Formula, Symmetry, Method, Plasma frequency [eV], Rms Fermi velocity [×10⁵ m/s], Resistivity times mean free path [×10⁻¹⁶ Ω m²], Lowest plasma frequency [eV], Highest plasma frequency [eV], Resistivity times mean free path along best axis [×10⁻¹⁶ Ω m²]
Sc3MgCu4, R-3m, r²SCAN, 4.36, 4.85, 13.5, 4.17, 4.46, 12.6